Computed values

Crystal; Space group; Theory; Adsorption energy of O by HSE06+D4 [eV]
(10-10) Zr5GeSb3 surface; P6_3/mcm, No. 193; the study of adsorption in HSE06+D4 (starting from r2SCAN's structures); -2.41